DFT results

rhombohedral LaHBr2 (R3m, no. 160) was studied in M08-SO, where its theoretical direct gap E_g,dir equals 7.093 eV.

Within HSEsol, Cd2GeTe4 (I-4) is found to have a theoretical direct gap E_g,dir of 1.278 eV, a directionally averaged hole effective mass (harmonic mean) of 0.224 m_e, a Hill shear modulus of 16.94 GPa, an E_Hill of 43.07 GPa, an elastic stiffness coefficient c11 of 50.16 GPa and an elastic stiffness coefficient c12 of 30.54 GPa.

Within MN12-SX, K2PbI4 (C2/m) is found to have a theoretical direct gap E_g,dir of 3.442 eV.

Within evGW@r2SCAN, tetragonal Ba3Sc2O6 (I4/mmm, no. 139) is found to have a theoretical direct gap E_g,dir of 3.655 eV.

Within HISS+SOC, tetragonal LiCu2VSe4 (P-42m, no. 111) is found to have a theoretical direct gap E_g,dir of 2.163 eV, a Hill shear modulus of 11.32 GPa, an E_Hill of 28.85 GPa, an elastic stiffness coefficient c11 of 60.45 GPa, an elastic stiffness coefficient c12 of 11.35 GPa and an elastic stiffness coefficient c13 of 5.76 GPa.

HfSnPtS6 (P3m1) was studied in HSE, where its theoretical direct gap E_g,dir equals 2.266 eV and its directionally averaged hole effective mass (harmonic mean) equals 1.454 m_e.

Within r²SCAN, α-quartz GeO2 (P3_121, no. 152) is found to have a theoretical direct gap E_g,dir of 4.150 eV. Experimentally, it has a band gap of 6.6 eV (hexagonal, quartz type).

rhombohedral RbYIn2Br6 (R3, no. 146) (+1.6% biaxial strain in the (10-10) plane, other dimensions held) was studied in r²SCAN, where its theoretical direct gap E_g,dir equals 3.780 eV.

Within r²SCAN, orthorhombic SrMgGe (001) (Pnma, no. 62) (16.9 Å film) is found to have a theoretical direct gap E_g,dir of 0.171 eV.

ZnAl2GeO6 (P-3m1) was studied in HSE06+D3(BJ), where its theoretical direct gap E_g,dir equals 0.222 eV.

SrBi2HfO6 (R3) (at 6 GPa) was studied in r2SCAN+D3(BJ), where its theoretical direct gap E_g,dir equals 3.493 eV.

tetragonal CsTl2NbSe4 (I-42m, no. 121) (on the lattice of RbTl2NbSe4) was studied in vdW-DF-cx, where its theoretical direct gap E_g,dir equals 1.923 eV.

Within GGA-PBEsol, trigonal AgCuBrI (P3m1, no. 156) is found to have a theoretical direct gap E_g,dir of 0.619 eV.

orthorhombic Sc3InAl2N6 (Amm2, no. 38) (+2.4% uniaxial strain along [010]) was studied in B1WC, where its theoretical direct gap E_g,dir equals 1.859 eV.

tetragonal ordered Sn0.5Ge0.5Se2 (P-42c, no. 112) was studied in PBEsol0, where its theoretical direct gap E_g,dir equals 1.765 eV.

Within vdW-DF-cx, tetragonal Mg2GeS4 (I-42m, no. 121) is found to have a theoretical direct gap E_g,dir of 3.176 eV.